α-PbO2-type SnO2 [Pbcn] by r²SCAN+rVV10 -> median energy of optical transitions 9.629 eV